{"compound": "NaCaNpBr₆", "space_group": "P3̄1c, trigonal", "method": "r2SCAN+U", "cell volume per atom [Å^3/atom]": 34}